- hexagonal Tb3WO6(BO3) (P6_3): r2SCAN meta-GGA (remark: signs depend on the cell's orientation) electro-optical coefficient r33 1.76 pm/V, electro-optical coefficient r13 0.16 pm/V, electro-optical coefficient r41 -0.11 pm/V, electro-optical coefficient r51 -0.09 pm/V
- orthorhombic CaTi2SnO6 (Amm2): r2SCAN meta-GGA (remark: signs depend on the cell's orientation) electro-optical coefficient r51 -11.0 pm/V, electro-optical coefficient r42 -10.6 pm/V, electro-optical coefficient r13 -6.28 pm/V, electro-optical coefficient r23 -5.79 pm/V, electro-optical coefficient r33 -2.44 pm/V
- BiCu2GaSe4 (I-42m): r2SCAN and r2SCAN+rVV10 (remark: signs depend on the cell's orientation) electro-optical coefficient r41 2.23 pm/V, electro-optical coefficient r63 0.79 pm/V
- tetragonal AuAl5Te8 (P-42m): r2SCAN and r2SCAN+rVV10 (remark: signs depend on the cell's orientation) electro-optical coefficient r63 3.67 pm/V, electro-optical coefficient r41 2.86 pm/V
- tetragonal CuBe2GaS4 (I-42m): r2SCAN meta-GGA (remark: signs depend on the cell's orientation) electro-optical coefficient r41 -0.39 pm/V, electro-optical coefficient r63 -0.35 pm/V
- tetragonal Ga2S3 (I4_1md): r2SCAN and r2SCAN+rVV10 (remark: signs depend on the cell's orientation) electro-optical coefficient r33 -1.62 pm/V, electro-optical coefficient r51 -0.27 pm/V, electro-optical coefficient r13 0.21 pm/V
- tetragonal Cu2CdSiS4 (I-42m): r2SCAN meta-GGA (remark: signs depend on the cell's orientation) electro-optical coefficient r41 1.36 pm/V, electro-optical coefficient r63 0.93 pm/V
- BaAg2GeTeS3 (P1): r2SCAN and r2SCAN+rVV10 (remark: signs depend on the cell's orientation) electro-optical coefficient r11 1.23 pm/V, electro-optical coefficient r32 -1.03 pm/V, electro-optical coefficient r41 0.94 pm/V, electro-optical coefficient r12 0.92 pm/V, electro-optical coefficient r61 0.41 pm/V, electro-optical coefficient r63 -0.31 pm/V